Calculated properties

Formula; Space group; System; Theory; Remark; Result
ordered Mg0.25Hg0.5Zn0.25Te; #156; -; r²SCAN; -; reciprocal of the direction-averaged inverse hole effective mass 0.136 mₑ
WMo2Te4Se2; #156; -; r2SCAN+rVV10; -; "rate of change of the band gap with pressure 55.8 meV/GPa; calculated hydrostatic deformation potential of the gap (dE_g/dlnV) -1.75 eV; calculated direct band gap deformation potential ∂Eg,dir/∂ln V -1.75 eV; incompressibility K 31.4 GPa"
ScCo2In; #225; double counting: fixed, bands: r2scan, kelvin: 600; r2SCAN+DMFT at 600 K with a fixed double counting; -; sensitivity of the electrical resistivity to a factor-of-ten decrease in the assumed scattering rate 86 %
Cu(111) on Cu2GeSe3(010); -; -; r2SCAN+rVV10; this method failed a lab check: work of separation; work per unit area to separate the interface into two free surfaces 1.69 J m-2